Simulation summary

* MgPd3Al6 (#11): r²SCAN avg. Bader charge (Mg) 1.58 e, avg. Bader charge (Pd) -3.03 e, avg. Bader charge (Al) 1.25 e
* MnCo3 (#139): r²SCAN log-log slope of magnetic moment versus volume 0.38, K 186 GPa
* BN (F-43m), O on N's site next to O on N's site: PBE0 E_bind (positive means attraction) for (O_N–O_N)^{••} formed from O_N^{•} + O_N^{•} -0.75 eV, E_bind (positive means attraction) for (O_N–O_N)^{×} formed from O_N′ + O_N^{•} 2.05 eV
* YCuAu (#187): r²SCAN Y 4d orbital occupancy per atom 2.1, barycentre of the filled part of the Y 4d band referenced to the Fermi energy -2.64 eV, Cu 3d orbital occupancy per atom 9.7, barycentre of the filled part of the Cu 3d band referenced to the Fermi energy -2.86 eV, Au 5d orbital occupancy per atom 9.6, barycentre of the filled part of the Au 5d band referenced to the Fermi energy -5.20 eV
* CeNi4Si (#65): r²SCAN Fermi-level DOS projected onto Ce 5d orbitals (per eV per Ce atom) 0.65, Fermi-level DOS projected onto Ce 4f orbitals (per eV per Ce atom) 1.42, Fermi-level DOS projected onto Ni 3d orbitals (per eV per Ni atom) 0.45, Fermi-level DOS projected onto Si 3p orbitals (per eV per Si atom) 0.29
* La2Au4AgGa3 (#21), cobalt dopant on a gold site (CoAu) (site 2 of 3), substitution level 1/12: r²SCAN substitution energy E_sub 0.82 eV
* Zr2InC MAX phase: r²SCAN maximum phonon energy 72 meV
* alpha-cristobalite-like carbon dioxide: GGA-PBEsol lowest Γ-point phonon frequency excluding acoustic modes (imaginary reported as negative) 158.3 cm⁻¹, Tr(κL)/3 at 300 K 44.72 W/(m·K), κph(300 K) perpendicular to the c axis 43.99 W/(m·K), c-axis κ_lat at 300 K 46.19 W/(m·K), mean phonon thermal conductivity κph at 300 K, excluding phonon-isotope scattering 44.82 W/(m·K)
* Mg3Ag4Zn (#139): r²SCAN Re εr at 633 nm wavelength -6.2, ε2 at 633 nm 11
* La3Ni2IrZn3 (#189): r²SCAN elastic stiffness constant C11 103 GPa, elastic stiffness constant C12 58.2 GPa, elastic stiffness constant C13 68.8 GPa, elastic stiffness constant C33 123 GPa, elastic stiffness constant C44 37.6 GPa
* a-Ge12As23Sb25Se40 (at.%): r²SCAN+rVV10 (remark: a learned potential made the glass) dens. 4.984 g/cm3, modulus of elasticity 21.744 GPa, mean coordination number ⟨r⟩ 2.760, mean nearest-neighbour bond distance 2.561 Å, ΔE_form -0.069 eV per atom
* LaSn3(111) (Pm-3m) on top of Sr3V2O8(0001) (R-3m): r²SCAN+rVV10 (remark: this method failed a lab check: work of separation) ideal work of separation 0.694 J/m²